Tb₂FeNiSi₂ (space group Pmn2₁)
functional: r²SCAN
spin polarisation of the current along its most favourable direction: 1 %
largest altermagnetic band splitting: 0.32 eV
average altermagnetic spin splitting: 0.031 eV
E(lowest non-altermagnetic order) − E(lowest altermagnetic order): 9.1 meV per magnetic atom

Li₃Cr₄O₈ (space group P1)
functional: r²SCAN+U
remark: not an altermagnet
spin polarisation of the current along its most favourable direction: 0.00 %
largest altermagnetic band splitting: 0.00 eV
average altermagnetic spin splitting: 0.000 eV